Simulation summary

At the r²SCAN level, La2Si (C2/m) shows a La 5d contribution to N(EF) in states per eV per La atom of 0.35, a La 4f contribution to N(EF) in states per eV per La atom of 0.031 and a Si 3p contribution to N(EF) in states per eV per Si atom of 0.075.
At the r²SCAN level, the (011) surface of Y7Ru2Te2 (Imm2) shows a surface energy σ of 0.72 J/m^2.
According to r²SCAN, the (010) surface of Nb2B3 (Cmcm) (ending in Nb over B) has an outward shift δz of outer Nb atoms with respect to mid-slab of -0.05 Å.
At the r²SCAN level, BiGaNi2Ti2 (I-42d) (for T = 600 K) shows a percentage ratio of third-order to harmonic forces under classical thermal sampling of 20, a four-phonon percentage of the total scattering rate of heat-carrying phonons of 5 and an off-diagonal contribution to lattice thermal conductivity in percent of 5.
At the r²SCAN level, OsLaBa2O6 (Fm-3m) shows a magnetization M of 0.00 μ_B/atom.
At the r²SCAN level, CsGaSbH (P3m1) shows a volume of 28.5 Å³/atom.
At the r²SCAN level, Bi2CaO5 (Pbca) shows an elastic constant C44 of 31.0 GPa, an elastic constant C55 of 50.2 GPa and an elastic constant C66 of 50.5 GPa.
At the r²SCAN level, SnTaTi2(130) surface (Cmcm) shows a work function φ of 4.01 eV.